First-principles data

- CuAl3 in P4/mmm: PET-OMAD-S (machine-learned potential) unit-cell volume 58.36 Å³, number of formula units Z 1
- MoFeGe in F4̄3m, cubic: r2SCAN unit cell volume 173.8 Å³, number of formula units Z 4
- GaAlWO₆ in P3̄1c, trigonal: r²SCAN+D3(BJ) conventional cell volume 176.7 Å³, number of formula units Z 2, volume per atom 9.815 Å³
- CdRuPSb in R3m, rhombohedral: PBE cell volume (hexagonal axes, 12 atoms) 282.2 Å³, volume per atom 23.51 Å³
- InNbP2O8 in C2/m: PBEsol unit cell volume (Z = 2) 373.9 Å³
- Ti₃O₄ in I4/mmm, tetragonal: r2SCAN unit-cell volume 138.7 Å³, number of atoms in the cell 14
- CdHBr in P1, triclinic: PET-OMat-S (machine-learned potential) unit cell volume (Z = 2) 179.1 Å³, volume per atom 29.85 Å³
- Rb₂Pd₃Te₄ in Fddd, orthorhombic: PBEsol unit cell volume 2186 Å³, number of atoms in the cell 72, volume per atom 30.36 Å³